According to r2SCAN+rVV10, monoclinic Zn3TeSe2 (Cc) has a calculated band gap of 1.73 eV.
At the DFT-HSE06 level, K2PbAs2O7 (R32) shows a calculated band gap of 4.52 eV.
According to DFT-HSE06, monoclinic Al2CdO4 (P2_1/m) ((001) plane strained biaxially by -1%) has a calculated band gap of 4.16 eV.
At the DFT-HSE06 level, triclinic Al3(PO4)2F3·7H2O (P-1) shows a calculated band gap of 7.27 eV.